Simulation summary

DFT-r2SCAN run on Ba₄SrNb₃O₁₂ [Im3̄m] finished: mean Bader basin volume V_Bader of Ba = 23.0 Å^3, mean Bader basin volume V_Bader of Sr = 13.9 Å^3, mean Bader basin volume V_Bader of Nb = 9.4 Å^3, mean Bader basin volume V_Bader of O = 13.8 Å^3
DFT (LDA) run on Ti₃GaN [P4/mbm] finished: average DOS within approximately ±0.4 eV of the Fermi level = 0.840 states/eV per atom